PdAlO2 in R-3m was studied in DFT-LDA, where its electronic density of states near the Fermi level (within about 0.2 eV) equals 0.121 states/eV per atom.
Within rev-vdW-DF2, NbSn2Se6 in C2/m (at 0.5 GPa) is found to have an electronic density of states near the Fermi level (within about 0.2 eV) of 0.289 states/eV per atom.
La$_2$FeNiO$_6$ in R$\bar{3}$, No. 148 was studied in mBEEF, where its electronic density of states near the Fermi level (within about 0.2 eV) equals 0.478 states/eV per atom, its spin polarisation of the electronic states near the Fermi level equals -100 % and its highest spin moment of any atom equals 1.953 μB.
Within r²SCAN+SOC, the W$_3$Si$_4$ (1 0 0) surface in I4/mmm, No. 139 (4.8 Å thick film) is found to have an electronic density of states near the Fermi level (within about 0.2 eV) of 0.617 states/eV per atom.
Within HSE06 hybrid DFT, Sn2AsS in R-3m is found to have an electronic density of states near the Fermi level (within about 0.2 eV) of 0.431 states/eV per atom and a mean carrier speed at the Fermi energy of 7.284 10⁵ m/s.
W$_2$Ir$_3$Co$_3$ in P$\bar{6}$m2, No. 187 was studied in r2SCAN meta-GGA, where its electronic density of states near the Fermi level (within about 0.2 eV) equals 0.406 states/eV per atom, its spin polarisation of the electronic states near the Fermi level equals 2.06 % and its highest spin moment of any atom equals 1.417 μB.
Within DFT (PBEsol), ZrIrNiSn in R3m, No. 160 ([11$\bar{2}$0] axis strained uniaxially by -1.2%) is found to have an electronic density of states near the Fermi level (within about 0.2 eV) of 0.685 states/eV per atom, a mean carrier speed at the Fermi energy of 3.456 10⁵ m/s, a strain energy E$_s$ of -2.092 meV atom⁻¹ and a longitudinal stress in uniaxial tension (+) or compression (−) of -0.147 GPa.
Zr$_2$ZnAl in I4/mmm, No. 139 was studied in DFT (PBEsol), where its electronic density of states near the Fermi level (within about 0.2 eV) equals 0.740 states/eV per atom, its mean carrier speed at the Fermi energy equals 4.163 10⁵ m/s, its arithmetic mean of the Voigt and Reuss shear moduli equals 44.73 GPa, its isotropic Young's modulus in the Voigt–Reuss–Hill (VRH) scheme equals 118.1 GPa, its elastic constant C$_{11}$ equals 160.6 GPa and its elastic constant C$_{12}$ equals 72.00 GPa.
TiTaC$_2$ in R3m, No. 160 was studied in r2SCAN meta-GGA, where its electronic density of states near the Fermi level (within about 0.2 eV) equals 0.437 states/eV per atom and its mean carrier speed at the Fermi energy equals 3.597 10⁵ m/s.
Y$_2$Ir$_2$Co in Immm, No. 71 was studied in BLYP, where its electronic density of states near the Fermi level (within about 0.2 eV) equals 1.069 states/eV per atom, its spin polarisation of the electronic states near the Fermi level equals -42.67 % and its highest spin moment of any atom equals 1.110 μB.
Within DFT (PBEsol), the (100) surface of CrB-type VB in Cmcm (9.0 Å film) is found to have an electronic density of states near the Fermi level (within about 0.2 eV) of 0.689 states/eV per atom.
Sc$_4$O$_5$ in I4/m, No. 87 was studied in BEEF-vdW, where its electronic density of states near the Fermi level (within about 0.2 eV) equals 0.332 states/eV per atom.
BaPdCdGa in R3m, No. 160 was studied in HSE06 hybrid DFT, where its electronic density of states near the Fermi level (within about 0.2 eV) equals 0.482 states/eV per atom, its mean carrier speed at the Fermi energy equals 6.121 10⁵ m/s, its arithmetic mean of the Voigt and Reuss shear moduli equals 17.77 GPa, its isotropic Young's modulus in the Voigt–Reuss–Hill (VRH) scheme equals 47.09 GPa, its elastic constant C$_{11}$ equals 85.34 GPa and its elastic constant C$_{12}$ equals 42.28 GPa.
Zr$_2$AgAuZn$_2$ in P$\bar{6}$m2, No. 187 (at 7.5 gigapascals) was studied in rVV10, where its electronic density of states near the Fermi level (within about 0.2 eV) equals 0.518 states/eV per atom.
Sc$_5$RhPt$_4$ in P4/mmm, No. 123 was studied in MS2, where its electronic density of states near the Fermi level (within about 0.2 eV) equals 0.512 states/eV per atom.
Nb$_2$Ag in I4/mcm, No. 140 (in the Nb$_2$Pd lattice) was studied in r2SCAN meta-GGA (remark: doubtful: the average over energy may be far from the value at the Fermi level itself, and can even change the other way), where its electronic density of states near the Fermi level (within about 0.2 eV) equals 1.040 states/eV per atom.
BaRuP in P4/nmm, No. 129 was studied in r2SCAN meta-GGA, where its electronic density of states near the Fermi level (within about 0.2 eV) equals 0.571 states/eV per atom.
TiPtPd$_2$ in P4/mmm, No. 123 was studied in HSE06 hybrid DFT (remark: doubtful: the average over energy may be far from the value at the Fermi level itself, and can even change the other way), where its electronic density of states near the Fermi level (within about 0.2 eV) equals 0.178 states/eV per atom and its mean carrier speed at the Fermi energy equals 4.840 10⁵ m/s.
Within r²SCAN+SOC, the Ti$_3$Ir$_2$Ge$_3$ (10$\bar{1}$0) surface in P$\bar{6}$2m, No. 189 (12.2 Å thick film) is found to have an electronic density of states near the Fermi level (within about 0.2 eV) of 0.797 states/eV per atom.
NbPd$_4$ in I4/m, No. 87 was studied in DFT (PBEsol), where its electronic density of states near the Fermi level (within about 0.2 eV) equals 0.785 states/eV per atom, its arithmetic mean of the Voigt and Reuss shear moduli equals 79.60 GPa, its isotropic Young's modulus in the Voigt–Reuss–Hill (VRH) scheme equals 212.9 GPa, its elastic constant C$_{11}$ equals 304.6 GPa, its elastic constant C$_{12}$ equals 157.7 GPa and its elastic constant C$_{13}$ equals 187.6 GPa.
FeCo$_3$Ni$_4$ in Immm, No. 71 ((100) biaxial strain, ε = +1.6%) was studied in r2SCAN meta-GGA, where its electronic density of states near the Fermi level (within about 0.2 eV) equals 0.810 states/eV per atom, its spin polarisation of the electronic states near the Fermi level equals -66.20 %, its highest spin moment of any atom equals 2.975 μB, its strain energy E$_s$ equals 3.403 meV atom⁻¹ and its average in-plane normal stress (+ tensile, − compressive) equals 2.957 GPa.
the monoclinic RhBi$_2$ (0 0 1) surface (6.2 Å thick film) was studied in r²SCAN+D3(BJ)-ATM, where its electronic density of states near the Fermi level (within about 0.2 eV) equals 0.396 states/eV per atom.
Within optB88-vdW, Mg$_2$In in P$\bar{6}$2m, No. 189 (remark: doubtful) is found to have an electronic density of states near the Fermi level (within about 0.2 eV) of 0.340 states/eV per atom.
Within SG4, ScNi$_4$Zn in F$\bar{4}$3m, No. 216 ((001) biaxial strain, ε = +1.5%) is found to have an electronic density of states near the Fermi level (within about 0.2 eV) of 0.666 states/eV per atom.